DFT results

Sr₂IrNbO₆ (C2/m)
functional: r2SCAN + SOC
remark: The undoped crystal's own electrons and holes change the coefficient by 10 μV/K or more up to 10¹⁸ per cm³ at 900 K, and the second set's often at heavier doping and lower temperature too. Those values hang on the gap, and on giving electrons and holes the same relaxation time. r2SCAN usually makes a gap too narrow. HSE06 gives these bands a gap of 2.55 eV
intrinsic thermopower at 900 K with a scattering rate proportional to the density of states: -799 uV/K

La3Fe2Cu2Si4 (Immm)
functional: r2SCAN meta-GGA
mean combined spin moment of each Fe atom and the polarization it induces: 2.5 μ_B

CuSc₂(P₂O₇)₂ (P2₁/c)
functional: r2SCAN meta-GGA
heat of formation: -2.7 eV atom⁻¹

YPd₅Hg₂ (101) (I4/mmm)
functional: r2SCAN meta-GGA
surface energy σ: 1.2 J/m²

TeSO (P1̄)
functional: r2SCAN+rVV10
crystal density: 4.39 g/cm3
formation energy with respect to competing phases: 86 meV/atom
cohesion energy: 3.33 eV atom⁻¹

Co₃Ni₃Al₅Ge (Cmm2)
functional: r2SCAN meta-GGA
heat of formation: -0.6 eV atom⁻¹

FeCoRhPt (I-4m2)
functional: r2SCAN meta-GGA
computed band-gap energy: 0.0 eV

RhZn (C2/m)
functional: r2SCAN meta-GGA
heat of formation: -0.4 eV atom⁻¹

Y₈BSe₃S₄ (R3̄m)
functional: r2SCAN meta-GGA
elastic stiffness constant C11: 155 GPa
elastic stiffness constant C12: 46.1 GPa
elastic stiffness constant C13: 58.6 GPa
elastic stiffness constant C33: 145 GPa
elastic stiffness constant C44: 70.9 GPa
elastic stiffness constant C14: -21.3 GPa

YNbO₄ (P2/c)
functional: r2SCAN, of the electrons alone, at long wavelengths
optical anisotropy Δn: 0.078
index of refraction (n): 2.133

LaAlTe2 (Pm)
functional: r2SCAN+rVV10
rms displacement u_rms of Te along [100] at T = 298 K: 0.093 Å
u_rms(Te) along b at 298 K: 0.093 Å
Te c-axis RMS displacement at 298 K: 0.088 Å

CoPt(100)/bismuth selenide (0001) interface
functional: r2SCAN+rVV10
minimum interfacial distance: 2.42 Å
interface dipole potential: -1.07 eV

Y₂Ag₂Se₃S (Cm), at 8 GPa
functional: r2SCAN meta-GGA
computed band-gap energy: 1.8 eV

SrCaIr₄Ge₄ (Cmmm), +0.5% biaxial strain in the (001) plane
functional: r2SCAN meta-GGA
min. optical phonon freq. at Γ (imag. as negative): 77.04 cm-1

BaRh5P3 (Cmcm)
functional: r2SCAN meta-GGA
average volume per atom: 16 Å³/atom

KLaIn₂Cl₆ (R3)
functional: DFT (PBEsol)
average volume per atom: 34 Å³/atom

SbAsO₄ (C2/c)
functional: the Bethe-Salpeter equation (on r2SCAN's bands)
BSE binding energy of the lowest singlet exciton: 0.309 eV
first bright exciton energy above S1: 91 meV
offset above S1 of the lowest singlet exciton that is not optically dark: 91 meV
total oscillator strength of the lowest bright exciton: 0.18 per nm³
oscillator strength f of the lowest-energy bright exciton, maximized over light polarization: 0.5 per nm³

Rb₄GeBr₆ (R3̄c)
functional: r2SCAN+rVV10
effective mass of electrons in the (001) plane: 4.2 m0
electron effective mass along the c axis: 4.4 m0

SbSe₂ (C2/m), 121Sb Mössbauer resonance
functional: r2SCAN+rVV10
Sb Mössbauer shift δ (w.r.t. InSb): -5.89 mm/s
Sb Mössbauer quadrupole coupling constant e²qQ: 7.73 mm/s
principal EFG component Vzz at the Sb site: -17.6 ×10²¹ V/m²
EFG asymmetry parameter η at the Sb site: 0.09

Ba₃PdZn (P2₁/m)
functional: r2SCAN meta-GGA
bulk modulus B0: 16 GPa

Sc₄SnTe₃ (I4/mmm)
functional: r2SCAN+rVV10
ε2 at 0.5 eV excluding the intraband (Drude) term: 11
ε2 at 0.75 eV excluding the intraband (Drude) term: 7.0
ε2 at 1 eV excluding the intraband (Drude) term: 7.8
ε2 at 1.25 eV excluding the intraband (Drude) term: 8.9
ε2 at 1.5 eV excluding the intraband (Drude) term: 10
ε2 at 2 eV excluding the intraband (Drude) term: 11

C15H13Cl3LuN3O (P-1)
functional: r2SCAN+rVV10
number of 4f electrons per lutetium atom in filled states: 14
mean energy of the filled lutetium 4f states measured from the valence band edge: -2.45 eV
number of 2p electrons per carbon atom in filled states: 2.8
mean energy of the filled carbon 2p states measured from the valence band edge: -4.85 eV
number of 2p electrons per oxygen atom in filled states: 5.0
mean energy of the filled oxygen 2p states measured from the valence band edge: -4.68 eV

TaWCr2 (Fm-3m)
functional: r2SCAN meta-GGA
dNN(Ta–Cr): 2.64 Å
dNN(W–Cr): 2.64 Å

Ag3Sb3O6(PO4)2 (P21/c)
functional: r2SCAN meta-GGA
number of 3p electrons per phosphorus atom in filled states: 1.1
mean energy of the filled phosphorus 3p states measured from the valence band edge: -6.41 eV
number of 2p electrons per oxygen atom in filled states: 5.1
mean energy of the filled oxygen 2p states measured from the valence band edge: -3.89 eV

cesium hydride (111)/bismuth oxyselenide (101) interface
functional: r2SCAN+rVV10
W_sep: 0.653 J/m²
minimum interfacial distance: 2.14 Å
interface dipole potential: -3.09 eV

La3Y5S8 (R-3m), Te substituting for S (next to 2 La and 4 Y), 1 in 16
functional: DFT-LDA
density of states within about 0.4 eV of the Fermi energy: 0.445 states/eV per atom

Na₄Cu₂O₃ (Cmcm)
functional: r2SCAN+U
magnetization M: 0.0 μB per atom

MgInF₃ (C2/m)
functional: r2SCAN+rVV10
Mg-projected mean phonon frequency: 360 cm-1
In-projected mean phonon frequency: 70 cm-1
F-projected mean phonon frequency: 272 cm-1

Sr₂CaAl₇ (P4̄m2)
functional: HSE06 hybrid DFT
computed band-gap energy: 0.0 eV

Ti₂S₃ (Immm)
functional: DFT (PBEsol)
density of states within about 0.4 eV of the Fermi energy: 0.544 states/eV per atom
highest zone-center phonon frequency of the computed cell: 397.9 cm-1

NiRuAl2 (P4/mmm)
functional: r2SCAN meta-GGA
ε2 at 3 eV excluding the intraband (Drude) term: 11
ε2 at 5 eV excluding the intraband (Drude) term: 5.8

kesterite Cu₂ZnGeS₄ (I4̄), Ge-site Bi, 1 in 4
functional: r2SCAN meta-GGA
lattice parameter along the a axis: 5.354 Å
unit-cell parameter c: 10.69 Å
average nearest-neighbor distance at the 4-coordinate dopant site: 2.607 Å
per-atom volume change ΔV/V0: 3.328 %